Calculated properties

[HSE06 + spin-orbit coupling] LaY2N3 (C2/m): thermoelectric power of the undoped crystal at 600 K = -369 μV/K, thermoelectric power of the undoped crystal at 900 K = -263 μV/K
[r²SCAN + spin-orbit coupling] Ce1 O4 Si1 (I41/amd, tetragonal): thermoelectric power of the undoped crystal at 900 K = 1006 μV/K
[r²SCAN + spin-orbit coupling] C14 HfAl2 (remark: The undoped crystal's own electrons and holes change the coefficient by 10 μV/K or more up to 10²¹ per cm³ at 300 K, up to 10²¹ at 600 K and up to 10²¹ at 900 K, and the second set's often at heavier doping and lower temperature too. Those values, of which some even have their sign reversed, hang on the overlap, and on giving electrons and holes the same relaxation time. HSE06 gives these bands no gap): Seebeck coefficient along a at zero doping and T = 300 K = -10 μV/K, Seebeck coefficient along a at zero doping and T = 900 K = -2 μV/K, undoped thermopower at 300 K with ∇T along c = -13 μV/K, undoped thermopower at 600 K with ∇T along c = -14 μV/K, undoped thermopower at 900 K with ∇T along c = -18 μV/K
[r²SCAN + spin-orbit coupling] Cu1 S4 Sc1 Zr1 (Imma, orthorhombic) (remark: The undoped crystal's own electrons and holes change the coefficient by 10 μV/K or more up to 10¹⁹ per cm³ at 300 K, up to 10²⁰ at 600 K and up to 10²⁰ at 900 K, and the second set's often at heavier doping and lower temperature too. Those values, of which some even have their sign reversed, hang on the gap, and on giving electrons and holes the same relaxation time. r2SCAN usually makes a gap too narrow. HSE06 gives these bands a gap of 0.74 eV): thermoelectric power of the undoped crystal at 300 K = -69 μV/K, thermoelectric power of the undoped crystal at 600 K = -22 μV/K, thermoelectric power of the undoped crystal at 900 K = -13 μV/K
[r²SCAN + spin-orbit coupling] Ca1 N2 O1 W1 (P1, triclinic) (remark: The undoped crystal's own electrons and holes change the coefficient by 10 μV/K or more up to 10¹⁸ per cm³ at 900 K, and the second set's often at heavier doping and lower temperature too. Those values hang on the gap, and on giving electrons and holes the same relaxation time. r2SCAN usually makes a gap too narrow. HSE06 gives these bands a gap of 1.62 eV): S (undoped, highest-σ direction, 600 K) = -195 μV/K, S (undoped, highest-σ direction, 900 K) = -196 μV/K, 600 K undoped thermopower along the axis of second-highest σ = -678 μV/K, 900 K undoped thermopower along the axis of second-highest σ = -405 μV/K, zero-doping Seebeck coefficient at 600 K in the third most conductive principal direction = 892 μV/K, zero-doping Seebeck coefficient at 900 K in the third most conductive principal direction = 645 μV/K
[r²SCAN + spin-orbit coupling] Al2 Ga1 Sb3 (Cc, monoclinic) (remark: The undoped crystal's own electrons and holes change the coefficient by 10 μV/K or more up to 10¹⁸ per cm³ at 900 K, and the second set's often at heavier doping and lower temperature too. Those values hang on the gap, and on giving electrons and holes the same relaxation time. r2SCAN usually makes a gap too narrow. HSE06 gives these bands a gap of 1.35 eV): thermoelectric power of the undoped crystal at 600 K = -172 μV/K, thermoelectric power of the undoped crystal at 900 K = -121 μV/K
[HSE06 + spin-orbit coupling] β-GeTe: thermoelectric power of the undoped crystal at 300 K = 219 μV/K, thermoelectric power of the undoped crystal at 600 K = 132 μV/K, thermoelectric power of the undoped crystal at 900 K = 84 μV/K
[r²SCAN + spin-orbit coupling] ordered Ba1.5Sr0.5Si (Pmc21, orthorhombic) (remark: The undoped crystal's own electrons and holes change the coefficient by 10 μV/K or more up to 10¹⁹ per cm³ at 600 K and up to 10²⁰ at 900 K, and the second set's often at heavier doping and lower temperature too. Those values, of which some even have their sign reversed, hang on the gap, and on giving electrons and holes the same relaxation time. r2SCAN usually makes a gap too narrow. HSE06 gives these bands a gap of 0.60 eV): thermoelectric power of the undoped crystal at 300 K = -100 μV/K, thermoelectric power of the undoped crystal at 600 K = -93 μV/K, thermoelectric power of the undoped crystal at 900 K = -115 μV/K